Simulation summary

1. CuC2N3 (Cmcm): rev-vdW-DF2 unit cell volume 326.4 Å³, number of formula units Z 4, volume per atom 13.60 Å³
2. Sr3MnRuO7 (Cmcm): r2SCAN unit cell volume (Z = 4) 615.8 Å³
3. Hf3Ta3Sn2 (R32): HSE06 unit cell volume (hexagonal axes, Z = 3) 486.0 Å³
4. Hf2RuPd (Fm-3m): r2SCAN unit cell volume 279.9 Å³, number of formula units Z 4
5. TlBO2 (R-3): r2SCAN unit cell volume (hexagonal axes, 72 atoms) 1192 Å³
6. spinel FeV2O4: LDA unit cell volume (Z = 8) 537.6 Å³, volume per atom 9.600 Å³
7. Ba3TaBi2As3 (P63/mcm): r2SCAN unit cell volume 595.6 Å³, number of atoms in the cell 18, volume per atom 33.09 Å³
8. Ba4Li3AgCu4As8 (I-42m): PBEsol unit cell volume 810.6 Å³, number of formula units Z 2, volume per atom 20.27 Å³